stannite Cu2ZnSnSe4, Mg-on-Cu substitution, at the chemical potential limit most favorable to the defect
functional: r2SCAN with HSE06 band edges
energy of defect formation with the Fermi level at the gap centre: 0.35 eV

monoclinic Cu2ZrTe3 (space group C2/m, no. 12), missing Te atom, Wyckoff position 4i (0.42, 0, 0.64), at the chemical potential limit that most favours the defect
functional: r2SCAN+rVV10 with HSE06 band edges
remark: further charges may be stable
energy of defect formation with the Fermi level at the gap centre: 2.88 eV

2H-CuAlO2 (space group P6_3/mmc, no. 194), Al self-interstitial, at the chemical potential limit most favorable to the defect
functional: r2SCAN with HSE06 band edges
energy of defect formation with the Fermi level at the gap centre: 9.10 eV

hexagonal CaCuP (space group P6_3/mmc, no. 194), Cu self-interstitial, at the chemical potential limit most favorable to the defect
functional: r2SCAN with HSE06 band edges
energy of defect formation with the Fermi level at the gap centre: 2.81 eV